## monoclinic InRbCs2Cl4 in No. 10
r²SCAN+rVV10 results
distance to the next valence band: 1.63 eV